First-principles data

## NbO<sub>4</sub>Rh (I4<sub>1</sub>md)
r2SCAN results
shear modulus: 89.0 GPa
Young's modulus: 238 GPa
Poisson ratio: 0.34
density: 6.41 g/cm³
hydrostatic bulk modulus: 240 GPa
universal anisotropy index: 2.4

## Ti5Cu2Ga5 (C2/m)
r2SCAN results
shear modulus: 73.6 GPa
Young's modulus: 185 GPa
Poisson ratio: 0.25
density: 6.51 g/cm³
hydrostatic bulk modulus: 124 GPa
universal anisotropy index: 0.42

## Ge<sub>6</sub>Pt<sub>6</sub>RhY<sub>4</sub> (Im-3m)
r2SCAN results
shear modulus: 64 GPa
Young's modulus: 168 GPa

## cobalt digermanide (Cmce)
r2SCAN results
shear modulus: 77 GPa
Young's modulus: 197 GPa

## PdS<sub>4</sub>V<sub>2</sub> (P-1)
r2SCAN results
shear modulus: 37.6 GPa
Young's modulus: 95.0 GPa
Poisson ratio: 0.26
density: 4.61 g/cm³
hydrostatic bulk modulus: 56.6 GPa
universal anisotropy index: 1.8

## Au<sub>4</sub>Ga<sub>3</sub>SnSr<sub>2</sub> (P-4m2)
r2SCAN results
shear modulus: 24.4 GPa
Young's modulus: 66.0 GPa
Poisson ratio: 0.35
density: 9.62 g/cm³
hydrostatic bulk modulus: 74.8 GPa
universal anisotropy index: 0.49

## Ag<sub>4</sub>MnS<sub>8</sub>Y<sub>3</sub> (C2/m)
r2SCAN results
shear modulus: 16.3 GPa
Young's modulus: 44.9 GPa
Poisson ratio: 0.37
density: 5.00 g/cm³
hydrostatic bulk modulus: 52.0 GPa
universal anisotropy index: 5.4

## TiFeNi6 (Fm-3m)
r2SCAN results
shear modulus: 103 GPa
Young's modulus: 266 GPa

## Ca2V3O8 (P63)
r2SCAN+U results
shear modulus: 27.9 GPa
Young's modulus: 77.9 GPa
Poisson ratio: 0.40
density: 3.71 g/cm³
hydrostatic bulk modulus: 123 GPa
universal anisotropy index: 1.0

## Ba6TeS5 (C2/m)
r2SCAN+rVV10 results
shear modulus: 24.6 GPa
Young's modulus: 62.0 GPa
Poisson ratio: 0.26
density: 4.48 g/cm³
hydrostatic bulk modulus: 43.2 GPa
universal anisotropy index: 1.0

## Ga<sub>5</sub>HfMn<sub>2</sub> (I4/mmm)
r2SCAN results
shear modulus: 68.9 GPa
Young's modulus: 168 GPa
Poisson ratio: 0.22
density: 8.66 g/cm³
hydrostatic bulk modulus: 99.2 GPa
universal anisotropy index: 0.04

## Hf2NbC (R-3m)
r2SCAN results
shear modulus: 73 GPa
Young's modulus: 189 GPa

## Co<sub>5</sub>Mn (Cmmm)
r2SCAN results
shear modulus: 59.2 GPa
Young's modulus: 160 GPa
Poisson ratio: 0.35
density: 8.55 g/cm³
hydrostatic bulk modulus: 176 GPa
universal anisotropy index: 6.5

## FeC<sub>4</sub>PH<sub>12</sub>Br<sub>4</sub> (F-43m)
r2SCAN+rVV10 results
shear modulus: 5.1 GPa
Young's modulus: 12.7 GPa
Poisson ratio: 0.26
density: 2.36 g/cm³
hydrostatic bulk modulus: 8.7 GPa
universal anisotropy index: 0.01

## BiCa<sub>2</sub>F<sub>2</sub> (I4/mmm)
r2SCAN results
shear modulus: 26.8 GPa
Young's modulus: 69.2 GPa
Poisson ratio: 0.29
density: 5.36 g/cm³
hydrostatic bulk modulus: 55.2 GPa
universal anisotropy index: 0.23

## C<sub>28</sub>H<sub>34</sub>N<sub>4</sub>O<sub>2</sub> (P-1)
r2SCAN+rVV10 results
shear modulus: 5.8 GPa
Young's modulus: 15.6 GPa
Poisson ratio: 0.34
density: 1.36 g/cm³
hydrostatic bulk modulus: 13.8 GPa
universal anisotropy index: 8.9

## V11Cr4 (P42/mnm)
r2SCAN results
shear modulus: 55 GPa
Young's modulus: 151 GPa

## ordered Sr<sub>0.5</sub>Ca<sub>0.5</sub>Sn<sub>3</sub> (P4/mmm)
r2SCAN results
shear modulus: 26.1 GPa
Young's modulus: 66.2 GPa
Poisson ratio: 0.27
density: 6.33 g/cm³
hydrostatic bulk modulus: 47.2 GPa
universal anisotropy index: 0.08

## B<sub>2</sub>Fe<sub>6</sub>Ga (Immm)
r2SCAN results
shear modulus: 85 GPa

## Eu<sub>3</sub>Ga<sub>5</sub> (Cmcm)
r2SCAN results
shear modulus: 36.7 GPa
Young's modulus: 89 GPa

## InHf4N3 (R3m)
r2SCAN results
shear modulus: 130 GPa
Young's modulus: 320 GPa

## AgCu2SbSe4 (I-42m)
r2SCAN+rVV10 results
shear modulus: 17 GPa
Young's modulus: 47 GPa

## B<sub>2</sub>N<sub>4</sub>Sr<sub>3</sub> (Pm-3m)
r2SCAN results
shear modulus: 37.6 GPa
Young's modulus: 97.0 GPa
Poisson ratio: 0.29
density: 3.81 g/cm³
hydrostatic bulk modulus: 77.2 GPa
universal anisotropy index: 1.2
measured: B2N4Sr3 (α, cubic, Im-3m): density 3.8 g/cm³ (calculated from X-ray cell)

## Ni2PdCuN (P4/mmm)
r2SCAN results
shear modulus: 70.3 GPa
Young's modulus: 190 GPa
Poisson ratio: 0.35
density: 9.20 g/cm³
hydrostatic bulk modulus: 208 GPa
universal anisotropy index: 0.17